Crystal  Symmetry  Case  Theory  Remark  Result  lab value
monoclinic Cu₅Pt₃  No. 12  -  DFT (r2SCAN)  -  energy above the hull (EAH) 18 meV per atom; cohesive energy (E_coh) 4.72 eV per atom; density of states at the Fermi level 0.49 per eV per atom; unenhanced Sommerfeld coefficient γ 9.28 mJ/(mol K²); theoretical density 14.38 g/cc; formation enthalpy with spin-orbit coupling -0.142 eV per atom  -
cubic V₃Nb₃N  No. 227  -  DFT (r2SCAN)  -  energy above the hull (EAH) 0.0 meV per atom; cohesive energy (E_coh) 5.95 eV per atom; density of states at the Fermi level 0.84 per eV per atom; unenhanced Sommerfeld coefficient γ 13.86 mJ/(mol K²); theoretical density 7.51 g/cc  -
orthorhombic CuCoY₄S₂  No. 38  (001) biaxial strain, ε = +3%  PBEsol+DMFT  -  coefficient of the T-linear term in the electronic heat capacity 14.344 mJ/(mol K²)  -
cubic Pt₅U  No. 216  -  DFT (r2SCAN)  -  energy above the hull (EAH) 0.0 meV per atom; cohesive energy (E_coh) 6.27 eV per atom; density of states at the Fermi level 0.63 per eV per atom; unenhanced Sommerfeld coefficient γ 8.94 mJ/(mol K²); theoretical density 19.29 g/cc; formation enthalpy with spin-orbit coupling -0.621 eV per atom  Sommerfeld coefficient = 91.8 mJ/(mol K²)
rhombohedral MoKBr₆  No. 166  -  PBEsol+DMFT  -  coefficient of the T-linear term in the electronic heat capacity 54.032 mJ/(mol K²)  -
hexagonal NbHfN₂  No. 194  in the HfZrN₂ lattice  PBEsol+DMFT  -  coefficient of the T-linear term in the electronic heat capacity 6.224 mJ/(mol K²)  -
hexagonal Ti₂Se₃Te  No. 187  -  PBEsol+DMFT  -  coefficient of the T-linear term in the electronic heat capacity 5.172 mJ/(mol K²)  -
monoclinic Rh₂Ca₃H  No. 15  -  DFT (r2SCAN)  -  energy above the hull (EAH) 1 meV per atom; cohesive energy (E_coh) 3.70 eV per atom; density of states at the Fermi level 0.22 per eV per atom; unenhanced Sommerfeld coefficient γ 3.06 mJ/(mol K²); theoretical density 4.55 g/cc  -
tetragonal NbMoHf  No. 107  -  PBEsol+DMFT  -  coefficient of the T-linear term in the electronic heat capacity 10.248 mJ/(mol K²)  -
amorphous Ti-Ni alloy (46 at.% Ni, balance Ti)  -  -  DFT (r2SCAN)  a learned potential made the glass; some cells are partly ordered  S_vib(300 K) 3.74 k_B per atom; E_ZPE 34.5 meV per atom  -
CaMn2P2  P-3m1  -  r2SCAN, quasi-harmonic to first order, at constant pressure, with the electrons' part, if any  -  r2SCAN isobaric heat capacity at room temperature 115.0 J/(mol K)  -
ZrAl3-type Pd3In  I4/mmm  -  DFT (r2SCAN)  -  energy above the hull (EAH) 0.0 meV per atom; cohesive energy (E_coh) 4.18 eV per atom; density of states at the Fermi level 0.19 per eV per atom; unenhanced Sommerfeld coefficient γ 1.80 mJ/(mol K²); theoretical density 11.28 g/cc  -
cubic InAgZr₆  No. 200  -  DFT (r2SCAN)  -  energy above the hull (EAH) 31 meV per atom; cohesive energy (E_coh) 5.08 eV per atom; density of states at the Fermi level 0.94 per eV per atom; unenhanced Sommerfeld coefficient γ 17.68 mJ/(mol K²); theoretical density 7.33 g/cc  -
tetragonal Nb₄RbO₆  No. 123  -  DFT (r2SCAN)  -  energy above the hull (EAH) 0.0 meV per atom; cohesive energy (E_coh) 6.42 eV per atom; density of states at the Fermi level 0.27 per eV per atom; unenhanced Sommerfeld coefficient γ 6.9 mJ/(mol K²); theoretical density 6.38 g/cc  -
orthorhombic Ni₂FeB  No. 62  -  DFT (r2SCAN)  -  energy above the hull (EAH) 37 meV per atom; cohesive energy (E_coh) 5.24 eV per atom; density of states at the Fermi level 0.53 per eV per atom; unenhanced Sommerfeld coefficient γ 5.00 mJ/(mol K²); theoretical density 8.02 g/cc  -
tetragonal WTa₂Zr  No. 123  -  DFT (r2SCAN)  -  energy above the hull (EAH) 120 meV per atom; cohesive energy (E_coh) 7.33 eV per atom; density of states at the Fermi level 1.34 per eV per atom; unenhanced Sommerfeld coefficient γ 12.64 mJ/(mol K²); theoretical density 14.2 g/cc; formation enthalpy with spin-orbit coupling 0.060 eV per atom  -
a-Se-As-Ge (40 at.% As and 18 at.% Ge, balance Se)  -  -  r2SCAN+rVV10  a learned potential made the glass  S_vib(300 K) 4.73 k_B per atom; E_ZPE 28.2 meV per atom  -
Pt3Ni2Al  Cmmm  -  PBEsol+DMFT  -  coefficient of the T-linear term in the electronic heat capacity 30.768 mJ/(mol K²)  -
tetragonal SnIn₆Ba  No. 123  -  DFT (r2SCAN)  -  energy above the hull (EAH) 28 meV per atom; cohesive energy (E_coh) 2.76 eV per atom; density of states at the Fermi level 0.39 per eV per atom; unenhanced Sommerfeld coefficient γ 7.36 mJ/(mol K²); theoretical density 6.48 g/cc; formation enthalpy with spin-orbit coupling -0.300 eV per atom  -
monoclinic Au₂Ca₆S  No. 14  -  DFT (r2SCAN)  -  energy above the hull (EAH) 82 meV per atom; cohesive energy (E_coh) 3.39 eV per atom; density of states at the Fermi level 0.64 per eV per atom; unenhanced Sommerfeld coefficient γ 13.68 mJ/(mol K²); theoretical density 4.02 g/cc; formation enthalpy with spin-orbit coupling -0.918 eV per atom  -
rhombohedral V₂NbS₃  No. 155  -  DFT (PBEsol)  -  α_V/3 (300 K) 7.970 ppm/°C; Grüneisen coefficient at a temperature of 300 K 1.681; C_P(T = 300 K) 132.30 J/(mol K); entropy at 298.15 K 128.34 J/(mol K)  -
tetragonal InY₂LaO  No. 123  -  DFT (r2SCAN)  -  energy above the hull (EAH) 51 meV per atom; cohesive energy (E_coh) 5.02 eV per atom; density of states at the Fermi level 0.60 per eV per atom; unenhanced Sommerfeld coefficient γ 7.10 mJ/(mol K²); theoretical density 6.35 g/cc  -
monoclinic Y₂₀Ge₁₂C  No. 10  -  DFT (r2SCAN)  -  energy above the hull (EAH) 3 meV per atom; cohesive energy (E_coh) 5.07 eV per atom; density of states at the Fermi level 0.49 per eV per atom; unenhanced Sommerfeld coefficient γ 37.9 mJ/(mol K²); theoretical density 5.47 g/cc  -
Sr2Au7Sb  P-4m2  -  DFT (r2SCAN)  -  energy above the hull (EAH) 88 meV per atom; cohesive energy (E_coh) 3.52 eV per atom; density of states at the Fermi level 0.28 per eV per atom; unenhanced Sommerfeld coefficient γ 6.7 mJ/(mol K²); theoretical density 11.96 g/cc; formation enthalpy with spin-orbit coupling -0.504 eV per atom  -
rhombohedral FeCuO₃  No. 148  -  r2SCAN+U, quasi-harmonic to first order, at constant pressure, with the electrons' part, if any  -  isobaric heat capacity Cp at room temperature from r2SCAN with a Hubbard U correction 97.5 J/(mol K)  -
tetragonal CoRh₄ (110)  No. 87  4.2 Å thick  PBEsol+DMFT  -  coefficient of the T-linear term in the electronic heat capacity 75.50 mJ/(mol K²)  -
orthorhombic La₅Ge₂Sb₂  No. 64  -  r2SCAN+rVV10  -  energy above the hull (EAH) 27 meV per atom; cohesive energy (E_coh) 5.04 eV per atom; density of states at the Fermi level 0.74 per eV per atom; unenhanced Sommerfeld coefficient γ 15.75 mJ/(mol K²); theoretical density 6.42 g/cc; formation enthalpy with spin-orbit coupling -1.168 eV per atom  -
Ba2Cu2SeSF2  P4mm  -  DFT (r2SCAN)  -  vibrational entropy at 50 K 46.4 J/(mol K); vibrational entropy at 100 K 120.0 J/(mol K); vibrational entropy at 200 K 231.2 J/(mol K); vibrational entropy at 298 K 304.8 J/(mol K); vibrational entropy at 600 K 440.8 J/(mol K); vibrational entropy at 1000 K 541.6 J/(mol K)  -
Ba3BAsS7  Pnma  -  r2SCAN+rVV10  -  vibrational entropy at 50 K 61 J/(mol K); vibrational entropy at 100 K 157 J/(mol K); vibrational entropy at 200 K 302 J/(mol K); vibrational entropy at 298 K 403 J/(mol K); vibrational entropy at 600 K 596 J/(mol K); vibrational entropy at 1000 K 746 J/(mol K)  -
YPt2ZnGa2  P-3m1  -  DFT (r2SCAN)  -  energy above the hull (EAH) 43 meV per atom; cohesive energy (E_coh) 4.64 eV per atom; density of states at the Fermi level 0.38 per eV per atom; unenhanced Sommerfeld coefficient γ 5.46 mJ/(mol K²); theoretical density 10.76 g/cc; formation enthalpy with spin-orbit coupling -0.851 eV per atom  -
monoclinic NiCo₃Mn  No. 8  -  PBEsol+DMFT  -  coefficient of the T-linear term in the electronic heat capacity 67.85 mJ/(mol K²)  -
rhombohedral Y₂GeSe  No. 166  -  r2SCAN+rVV10  -  energy above the hull (EAH) 19 meV per atom; cohesive energy (E_coh) 5.51 eV per atom; density of states at the Fermi level 0.13 per eV per atom; unenhanced Sommerfeld coefficient γ 1.28 mJ/(mol K²); theoretical density 5.51 g/cc  -